Calculated properties

1. CsKCdBr4 (space group P2_1/m, #11): r2SCAN+rVV10 VB1–VB2 splitting 0.00 eV
2. Sr2RhSbO6 (space group P2_1/c, #14): r2SCAN VB1–VB2 splitting 0.00 eV